{"formula": "Tl3As2Br9", "sg": "Cm", "xc": "r2SCAN+rVV10", "electron effective mass m_e* along the b direction [m₀]": 0.29, "electron effective mass at 12° from the normal to the bc plane [m₀]": 0.37, "conduction-band effective mass at 12° from the c axis [m₀]": 0.48}
{"formula": "K2Cr2O7", "sg": "C2/c", "xc": "r²SCAN", "electron effective mass in a direction tilted 23 degrees from the perpendicular to the ab plane [m₀]": 9.4, "effective mass m_n* for electrons 6° away from [10−1] [m₀]": 22, "electron effective mass m_e* along the b direction [m₀]": 30}
{"formula": "PdSe", "sg": "P4_2/mbc", "xc": "r²SCAN", "electron eff. mass (ab plane) [m₀]": 0.26, "electron effective mass m_e* along the c direction [m₀]": 0.38}
{"formula": "C13H24OS2", "sg": "P2_1", "xc": "r2SCAN+rVV10", "electron effective mass m_e* along the b direction [m₀]": 1.5, "effective mass of electrons along the crystallographic a axis [m₀]": 3.6}
{"formula": "POF", "sg": "Pna21", "xc": "r2SCAN+rVV10", "electron effective mass m_e* along the c direction [m₀]": 0.66, "effective mass of electrons along the crystallographic a axis [m₀]": 1.4, "electron effective mass m_e* along the b direction [m₀]": 2.0}
{"formula": "Cd2UWO8", "sg": "Cmmm", "xc": "r²SCAN", "electron effective mass m_e* along the b direction [m₀]": 23, "effective mass of electrons along the crystallographic a axis [m₀]": 41}
{"formula": "SbAsP2", "sg": "Cm", "xc": "r2SCAN+rVV10", "electron effective mass at 10° from the normal to the bc plane [m₀]": 0.12, "conduction-band effective mass at 10° from the c axis [m₀]": 0.72, "electron effective mass m_e* along the b direction [m₀]": 1.2}
{"formula": "Gd2NBr3", "sg": "P-1", "xc": "r2SCAN+rVV10", "electron effective mass at 13° from the normal to the bc plane [m₀]": 4.5, "conduction-band effective mass at 7° from the c axis [m₀]": 10, "effective electron mass at 7° to the b* axis [m₀]": 20}
{"formula": "MgInGaS4", "sg": "I-4", "xc": "r²SCAN", "electron eff. mass (ab plane) [m₀]": 0.29, "electron effective mass m_e* along the c direction [m₀]": 0.31}
{"formula": "Sb3O4F", "sg": "P21/c", "xc": "r²SCAN", "electron effective mass m_e* along the b direction [m₀]": 1.1, "m_e* at 12° from a [m₀]": 1.3, "electron effective mass in a direction tilted 12 degrees from the perpendicular to the ab plane [m₀]": 7.7}
{"formula": "KLu(SO4)2", "sg": "R-3", "xc": "r²SCAN", "electron eff. mass (ab plane) [m₀]": 0.51, "electron effective mass m_e* along the c direction [m₀]": 0.53}
{"formula": "C10H18CdN4O8", "sg": "C2/m", "xc": "r2SCAN+rVV10", "electron effective mass m_e* along the c direction [m₀]": 2.3, "electron effective mass m_e* along the b direction [m₀]": 6.8, "conduction-band effective mass along the bc-plane normal [m₀]": 27}